First-principles data

* Au1 N1 Y3 in Pm-3m: r2SCAN energy above hull 105 meV/atom, cohesive energy 5.22 eV/atom, states at Fermi level 0.85 per eV per atom, unenhanced Sommerfeld coefficient 10.05 mJ/(mol K²), density 7.44 g/cm³, formation energy with spin-orbit coupling -1.124 eV/atom
* Ni5 Pd1 Pt6 in Immm: r2SCAN energy above hull 17 meV/atom, cohesive energy 5.23 eV/atom, states at Fermi level 0.97 per eV per atom, unenhanced Sommerfeld coefficient 27.4 mJ/(mol K²), density 16.13 g/cm³, formation energy with spin-orbit coupling -0.103 eV/atom
* CuInS2 in Pna21: r2SCAN isochoric heat capacity (50 K) 30.8 J/(mol K), isochoric heat capacity (100 K) 57.2 J/(mol K), isochoric heat capacity (200 K) 83.2 J/(mol K), isochoric heat capacity (298 K) 91.6 J/(mol K), isochoric heat capacity (600 K) 97.6 J/(mol K), isochoric heat capacity (1000 K) 98.8 J/(mol K)
* Rb7N12Se in R-3: r2SCAN energy above hull 37 meV/atom, cohesive energy 3.57 eV/atom, states at Fermi level 0.38 per eV per atom, unenhanced Sommerfeld coefficient 18.0 mJ/(mol K²), density 3.22 g/cm³
* ordered Ta0.5Nb0.5Rh in P4/mmm: r2SCAN energy above hull 33 meV/atom, cohesive energy 6.79 eV/atom, states at Fermi level 0.75 per eV per atom, unenhanced Sommerfeld coefficient 3.56 mJ/(mol K²), density 12.75 g/cm³, formation energy with spin-orbit coupling -0.477 eV/atom
* Au3 Pd1 in I4/mmm: PBEsol+DMFT electronic heat capacity coefficient γ 2.764 mJ/(mol K²)
* Bi1 Ca1 Rh1 in Pnma: r2SCAN energy above hull 21 meV/atom, cohesive energy 3.92 eV/atom, states at Fermi level 0.51 per eV per atom, unenhanced Sommerfeld coefficient 3.60 mJ/(mol K²), density 8.43 g/cm³, formation energy with spin-orbit coupling -0.609 eV/atom
* La2Pd4InP3 in P-4m2: r2SCAN energy above hull 118 meV/atom, cohesive energy 4.68 eV/atom, states at Fermi level 0.30 per eV per atom, unenhanced Sommerfeld coefficient 7.0 mJ/(mol K²), density 7.97 g/cm³
* Sc3 Se1 Te2 in C2/m: r2SCAN energy above hull 63 meV/atom, cohesive energy 4.65 eV/atom, states at Fermi level 0.40 per eV per atom, unenhanced Sommerfeld coefficient 5.70 mJ/(mol K²), density 5.46 g/cm³, formation energy with spin-orbit coupling -1.451 eV/atom
* O3 Pt1 Sr1 in Cmcm: PBEsol lowest optical phonon at the zone centre (negative if imaginary) 103.4 cm⁻¹, mean linear thermal expansion coefficient at 300 K 7.216 10⁻⁶/K, mean Grüneisen parameter at 300 K 1.318, heat capacity at constant pressure at 300 K 98.10 J/(mol K), entropy at 298.15 K 101.05 J/(mol K)
* Hf1 Si1 Ti1 in I4/mmm: PBEsol+DMFT electronic heat capacity coefficient γ 8.328 mJ/(mol K²)
* B4 C3 Fe4 Y3 in I4/mmm: r2SCAN energy above hull 59 meV/atom, cohesive energy 6.01 eV/atom, states at Fermi level 0.29 per eV per atom, unenhanced Sommerfeld coefficient 9.7 mJ/(mol K²), density 5.62 g/cm³